Measured properties

Measurements on CdCl2 (hexagonal, R-3m, hexagonal axes, 9 atoms per cell) yield a cell volume of 225 Å³.